Simulation summary

| formula | space group | method | result |
|---|---|---|---|
| Hf4Ge3C | Pm-3m | DFT (PBEsol) | volume of the unit cell 140.8 Å³; number of atoms in the cell 8 |
| Na2PdCrF7 | Imma | PET-OMat-S (machine-learned potential) | volume of the unit cell (44 atoms) 617.5 Å³; volume per atom 14.03 Å³ |
| SbS | P-3m1 | HSE06+D3(BJ) | volume of the unit cell (12 atoms) 286.9 Å³; volume per atom 23.91 Å³ |
| Rb2LuAgCl6 | Fm-3m | rSCAN | volume of the unit cell 1164 Å³; number of atoms in the cell 40 |
| Ni8GaAs2 | Immm | r2SCAN meta-GGA | volume of the unit cell (Z = 2) 255.9 Å³ |
| Pd2Bi3 | R-3c | r2SCAN+rVV10 | volume of the unit cell (hexagonal axes) 752.1 Å³; number of atoms in the cell 30 |
| Mg4InSbTe4 | Imm2 | HSE06 hybrid DFT | volume of the unit cell 684.2 Å³; number of formula units Z 2 |
| LaZnNiGe2 | I-4m2 | DFT (PBEsol) | volume of the unit cell (Z = 2) 176.9 Å³ |